When MgZrN2 (I41/amd, tetragonal) is calculated with r2SCAN meta-GGA, the stiffness coefficient c11 is 410 GPa, the stiffness coefficient c12 is 134 GPa, the stiffness coefficient c13 is 119 GPa, the stiffness coefficient c33 is 264 GPa, the stiffness coefficient c44 is 161 GPa and the stiffness coefficient c66 is 173 GPa.